At the r2SCAN+rVV10 shifted to the HSE06 gap level, monoclinic C16H10CoN12 in C2/m shows a refractive index at 589 nm for light polarized along b of 1.69, a refractive index at 589 nm for light polarized at 35° to a of 1.72 and a refractive index n for 589 nm light polarised at 10° to the c axis of 1.82.

According to r2SCAN shifted to the HSE06 gap, CsSiB3O7 in Pna21 has a refractive index at 589 nm for light polarized along a of 1.54, a refractive index at 589 nm for light polarized along b of 1.57 and a refractive index along the c axis at 589 nm of 1.57.

According to r2SCAN shifted to the HSE06 gap, trigonal LiRhS2 in P-3m1 has a real part of the refractive index at 589 nm with the electric field perpendicular to c of 4.15 and a refractive index along the c axis at 589 nm of 3.82.

At the r2SCAN+rVV10 shifted to the HSE06 gap level, TaNbS4 in Pm shows a RI at 589 nm (close to the ab-plane normal) of 2.47, a refractive index at 589 nm for light polarized at 3° to a of 2.89 and a refractive index at 589 nm for light polarized along b of 3.12.

According to r2SCAN+rVV10 shifted to the HSE06 gap, CeAuBr6 in C2/m has a refractive index n for 589 nm light polarised at 28° to the c axis of 1.99, a refractive index at 589 nm for light polarized along b of 2.36 and a refractive index at 589 nm for light polarized at 38° to a of 2.48.

At the r2SCAN+rVV10 shifted to the HSE06 gap level, orthorhombic BaAu2GeS4 in I222 shows a refractive index at 589 nm for light polarized along a of 2.79, a refractive index at 589 nm for light polarized along b of 2.75 and a refractive index along the c axis at 589 nm of 2.64.

According to r2SCAN shifted to the HSE06 gap, monoclinic Sr2Ag(BO3)2 in C2/m has a refractive index at 589 nm for light polarized at 9° to a of 1.79, a RI at 589 nm (close to the ab-plane normal) of 2.10 and a refractive index at 589 nm for light polarized along b of 10.72.

According to r2SCAN shifted to the HSE06 gap, monoclinic Cu2Al6O5(BO3)4 in Cm has a refractive index at 589 nm for light polarized along a of 1.59, a RI (λ = 589 nm, ⊥ ab plane) of 1.59 and a refractive index at 589 nm for light polarized along b of 1.64.

According to r2SCAN shifted to the HSE06 gap, Tl6TeO6 in R-3 has a real part of the refractive index at 589 nm with the electric field perpendicular to c of 2.87 and a refractive index along the c axis at 589 nm of 2.79.

According to r2SCAN shifted to the HSE06 gap, orthorhombic SrLuCuSe3 in Cmcm has a refractive index at 589 nm for light polarized along a of 2.78, a refractive index at 589 nm for light polarized along b of 2.69 and a refractive index along the c axis at 589 nm of 2.77.

At the r2SCAN+rVV10 shifted to the HSE06 gap level, monoclinic TlPaI6 in C2/m shows a refractive index at 589 nm for light polarized along b of 2.33, a refractive index n for 589 nm light polarised at 3° to the c axis of 2.38 and a refractive index (589 nm, nearly ⊥ bc plane) of 2.45.

According to r2SCAN+rVV10 shifted to the HSE06 gap, trigonal KCaPrCl6 in P-31c has a real part of the refractive index at 589 nm with the electric field perpendicular to c of 1.68 and a refractive index along the c axis at 589 nm of 1.65.

At the r2SCAN shifted to the HSE06 gap level, trigonal Rb3Sc(PO4)2 in P-3m1 shows a real part of the refractive index at 589 nm with the electric field perpendicular to c of 1.66 and a refractive index along the c axis at 589 nm of 1.64.

At the r2SCAN shifted to the HSE06 gap level, Hf2TiNi4Sb4 in I-42m shows a real part of the refractive index at 589 nm with the electric field perpendicular to c of 4.98 and a refractive index along the c axis at 589 nm of 4.68.

According to r2SCAN+rVV10 shifted to the HSE06 gap, monoclinic C6H6AgNO3S in P2_1/c has a refractive index at 589 nm for light polarized along b of 1.70, a refractive index n for 589 nm light polarised at 11° to the c axis of 1.82 and a refractive index at 589 nm for light polarized at 22° to a of 2.02.

At the r2SCAN+rVV10 shifted to the HSE06 gap level, orthorhombic C3H6P2O3 in Pmn2_1 shows a refractive index at 589 nm for light polarized along a of 1.71, a refractive index at 589 nm for light polarized along b of 1.71 and a refractive index along the c axis at 589 nm of 1.74.

According to r2SCAN+rVV10 shifted to the HSE06 gap, LaBiSe3 in P21/m has a refractive index at 589 nm for light polarized at 37° to a of 3.94, a refractive index n for 589 nm light polarised at 41° to the c axis of 4.03 and a refractive index at 589 nm for light polarized along b of 4.57.

At the r2SCAN+rVV10 shifted to the HSE06 gap level, rhombohedral K4Y3NpS8 in R-3m shows a real part of the refractive index at 589 nm with the electric field perpendicular to c of 2.57 and a refractive index along the c axis at 589 nm of 2.14.

According to r2SCAN shifted to the HSE06 gap, orthorhombic LuAlO3 in Pnma has a refractive index at 589 nm for light polarized along a of 1.95, a refractive index at 589 nm for light polarized along b of 1.92 and a refractive index along the c axis at 589 nm of 1.95. When it is measured, the refractive index is 1.94 (298 K, Ce-activated).

At the r2SCAN+rVV10 shifted to the HSE06 gap level, tetragonal (NH4)2ReI6 in P4/mnc shows a real part of the refractive index at 589 nm with the electric field perpendicular to c of 2.63 and a refractive index along the c axis at 589 nm of 2.49.

According to r2SCAN shifted to the HSE06 gap, monoclinic HgHF3 in P2_1/c has a refractive index (589 nm, nearly ⊥ bc plane) of 1.59, a refractive index at 589 nm for light polarized along b of 1.63 and a refractive index n for 589 nm light polarised at 9° to the c axis of 1.72.

According to r2SCAN shifted to the HSE06 gap, monoclinic Li2Cu2PoO6 in C2/m has a RI at 589 nm (close to the ab-plane normal) of 2.10, a refractive index at 589 nm for light polarized at 8° to a of 2.21 and a refractive index at 589 nm for light polarized along b of 2.61.

At the r2SCAN+rVV10 shifted to the HSE06 gap level, orthorhombic Cs5PmO4 in Pmmn shows a refractive index at 589 nm for light polarized along a of 1.90, a refractive index at 589 nm for light polarized along b of 1.86 and a refractive index along the c axis at 589 nm of 1.87.

According to r2SCAN+rVV10 shifted to the HSE06 gap, rhombohedral AcMg3P3 in R-3 has a real part of the refractive index at 589 nm with the electric field perpendicular to c of 3.07 and a refractive index along the c axis at 589 nm of 3.29.

According to r2SCAN+rVV10 shifted to the HSE06 gap, rhombohedral BaSrS2 in R3m has a real part of the refractive index at 589 nm with the electric field perpendicular to c of 2.17 and a refractive index along the c axis at 589 nm of 2.23.

According to r2SCAN+rVV10 shifted to the HSE06 gap, triclinic C38H38O2 in P-1 has a refractive index at 589 nm in a direction 44° from the b axis of 1.75, a refractive index n for 589 nm light polarised at 40° to the c axis of 1.98 and a refractive index at 589 nm in a direction 46° from the b axis of 2.39.

According to r2SCAN+U shifted to the HSE06 gap, Th2S3-type Ti2O3 has a refractive index at 589 nm for light polarized along a of 4.14, a refractive index at 589 nm for light polarized along b of 4.55 and a refractive index along the c axis at 589 nm of 3.96.

According to r2SCAN shifted to the HSE06 gap, rhombohedral Ba6Gd2W3O18 in R-3m has a real part of the refractive index at 589 nm with the electric field perpendicular to c of 2.15 and a refractive index along the c axis at 589 nm of 2.11.

According to r2SCAN+rVV10 shifted to the HSE06 gap, K5LiAs2 in P63/mmc has a real part of the refractive index at 589 nm with the electric field perpendicular to c of 2.72 and a refractive index along the c axis at 589 nm of 3.10.

At the r2SCAN shifted to the HSE06 gap level, rhombohedral La6PuO12 in R-3 shows a real part of the refractive index at 589 nm with the electric field perpendicular to c of 2.08 and a refractive index along the c axis at 589 nm of 2.03.

According to r2SCAN+rVV10 shifted to the HSE06 gap, rhombohedral Na2TeCl6 in R-3 has a real part of the refractive index at 589 nm with the electric field perpendicular to c of 2.12 and a refractive index along the c axis at 589 nm of 2.10.

According to r2SCAN shifted to the HSE06 gap, KNd(SO4)2 in P-1 has a refractive index at 589 nm in a direction 25° from the b axis of 1.65, a refractive index n for 589 nm light polarised at 50° to the c axis of 1.69 and a refractive index at 589 nm for light polarized at 40° to a of 1.69.